First-principles data

Task: estimate the DFT-r2SCAN result for MoSi2 on Si(111), with segregated Pt.
Answer: interfacial energy 1.18 J/m^2

Q: What does DFT-r2SCAN give for GdB2 on Ge(110)?
A: The interfacial energy is 0.37 J/m^2.

Task: estimate the DFT-r2SCAN result for LaPt5 on GaN(000-1).
Answer: interfacial energy 1.30 J/m^2

Q: What does DFT-r2SCAN give for ScCu on Si(110)?
A: The interfacial energy is -0.88 J/m^2.

Q: What does DFT-r2SCAN give for Mg on InGaP2(110)?
A: The interfacial energy is -1.01 J/m^2.

Task: estimate the DFT-r2SCAN result for Nb3Au2 on AlGaSb2(001).
Answer: interfacial energy 0.80 J/m^2

Task: estimate the DFT-r2SCAN result for WN on 6H-SiC(000-1).
Answer: interfacial energy -0.69 J/m^2

Q: What does DFT-r2SCAN give for LaB6 on β-Ga2O3(100)?
A: The interfacial energy is -1.71 J/m^2.

Q: What does DFT-r2SCAN give for HfMo2 on Ge(110)?
A: The interfacial energy is 0.32 J/m^2.

Q: What does DFT-r2SCAN give for IrO2 on CdSe(0001)?
A: The interfacial energy is 0.12 J/m^2.

Q: What does DFT-r2SCAN give for IrSi on CdTe(001)?
A: The interfacial energy is 1.30 J/m^2.

Q: What does DFT-r2SCAN give for Ti5Sn3 on GaN(000-1)?
A: The interfacial energy is 0.10 J/m^2.

Q: What does DFT-r2SCAN give for Sr on 4H-SiC(0001)?
A: The interfacial energy is 1.35 J/m^2.

Q: What does DFT-r2SCAN give for NbB on 3C-SiC(100)?
A: The interfacial energy is 2.55 J/m^2.

Task: estimate the DFT-r2SCAN result for NbIr on diamond(100).
Answer: interfacial energy 4.06 J/m^2

Q: What does DFT-r2SCAN give for PtZn on AlGaN2(0001)?
A: The interfacial energy is 1.41 J/m^2.

Task: estimate the DFT-r2SCAN result for TiGe2 on AlSb(001).
Answer: interfacial energy 1.12 J/m^2

Q: What does DFT-r2SCAN give for ZrRu on α-Ga2O3(0001)?
A: The interfacial energy is -1.18 J/m^2.

Q: What does DFT-r2SCAN give for Rh2Ge on AlGaSb2(001)?
A: The interfacial energy is 0.0349 J/m^2.

Q: What does DFT-r2SCAN give for Y2Au on InP(110)?
A: The interfacial energy is -1.40 J/m^2.

Task: estimate the DFT-r2SCAN result for RhTe on InAlAs2(001).
Answer: interfacial energy 0.76 J/m^2

Q: What does DFT-r2SCAN give for PdSn on β-Ga2O3(100)?
A: The interfacial energy is 1.59 J/m^2.

Task: estimate the DFT-r2SCAN result for Pt2Te3 on Si(111).
Answer: interfacial energy -0.67 J/m^2

Task: estimate the DFT-r2SCAN result for TaGe2 on InP(100).
Answer: interfacial energy 1.05 J/m^2